Computed values

r2SCAN+rVV10 gives Ba4OBr6 [P63mc, #186] a ratio of bulk modulus to shear modulus of 2.50, a speed of longitudinal sound waves of 3.16 km/s, a transverse wave speed cT of 1.61 km/s, an average sound velocity of 1.81 km/s, a Debye temperature θD of 168 K and a minimum lattice thermal conductivity κ_min of 0.35 W/(m K).